We ran r2SCAN on tetragonal CsK$_{4}$ intermetallic (I4/mmm) and found that its volume of the conventional unit cell is 906.8 Å³, its number of formula units Z is 2 and its volume per atom is 90.68 Å³.